Task: estimate the DFT-PBEsol result for Al2SbBi (#166).
Answer: cell volume (hexagonal axes, Z = 3) 291.0 Å³

Q: What does DFT-r2SCAN give for Ti2NbN3 (#194)?
A: The cell volume (12 atoms) is 118.6 Å³.

Task: estimate the HSEsol result for K2ZrTaO6 (#225).
Answer: cell volume (Z = 4) 532.5 Å³ and volume per atom 13.31 Å³

Q: What does DFT-r2SCAN give for Ga3AlAs4 (#156)?
A: The cell volume (8 atoms) is 182.5 Å³.

Task: estimate the DFT-PBEsol result for Sn2GeSiO8 (#5).
Answer: cell volume 379.4 Å³ and number of formula units Z 2

Q: What does r²SCAN+rVV10 give for Co2Ru3Si10 (#139)?
A: The cell volume (Z = 2) is 413.9 Å³.

Q: What does SevenNet-l3i5 (machine-learned potential) give for CuSnSb (#156) (remark: doubtful: it relaxed to a cell whose proportions differ from the given one's by over 8%)?
A: The cell volume is 75.09 Å³, the number of atoms in the cell is 3 and the volume per atom is 25.03 Å³.

Task: estimate the DFT-PBEsol result for Pt2TlZn (#123).
Answer: cell volume 65.04 Å³ and number of formula units Z 1